First-principles data

Calculations on Ag (111)/AgAlTe2 (110), fit 2 with r2SCAN+rVV10 yield a shortest interatomic distance across the interface of 2.58 Å and an interface dipole barrier of -0.0275 eV. Calculations on InGaN2 [P3m1] (-1% uniaxial strain along [0001]) with r2SCAN meta-GGA yield a lowest q = 0 optical phonon frequency ν_opt (minus sign if imaginary) of 105.7 1/cm. With r2SCAN+U, we obtain for spinel Ni2GeO4 (at 600 kelvin) an upper cut-off frequency enclosing 50% of the integrated spectral thermal conductivity κ(ω) of 80 1/cm and an upper cut-off frequency enclosing 90% of the integrated spectral thermal conductivity κ(ω) of 186 1/cm. Calculations on YSc2Rh9 [R-3m] with r2SCAN meta-GGA yield a ρ of 9.34 g/cm^3. With r2SCAN+rVV10, we obtain for MgPb2As2 [Cmc2_1] a centre of gravity of the occupied As 4p states with respect to the top of the valence band of -2.45 eV. With r2SCAN meta-GGA, we obtain for MnInCrSe3 [Cmcm] a main component Vzz of the EFG tensor at Mn of -5.00 ×10²¹ V/m², an asymmetry parameter of the electric field gradient at Mn of 0.21, a magnitude of the Mn quadrupole coupling constant of 39.9 MHz, a position of the highest-frequency peak in the manganese NQR spectrum of 11.9 MHz, a main component Vzz of the EFG tensor at In of -6.14 ×10²¹ V/m² and an asymmetry parameter of the electric field gradient at In of 0.08. Calculations on Y2BiSe [R-3m] with r2SCAN+rVV10 yield a Fermi-level density of states of 0.42 per eV per atom. With r2SCAN meta-GGA, we obtain for a substitutional Ag impurity at the Ta site (Ag_{Ta}) in Ba4Ta2O9 [P6_3/m] (1 out of 4) a calculated largest Eg near the Fermi energy of 2.852 eV and a calculated energy separation between the highest filled and lowest empty states of 1.744 eV.